First-principles data

Task: estimate the PET-MAD, on a structure that it relaxed and DFT didn't result for the (001) facet of Pt6Pb2P (I4/mmm, No. 139).
Answer: adsorption energy of C by a learned potential, which relaxed the structure 3.53 eV, adsorption energy of CH3 by a learned potential, which relaxed the structure 0.68 eV and adsorption energy of C less that of CH3 by a learned potential, which relaxed the structure 2.85 eV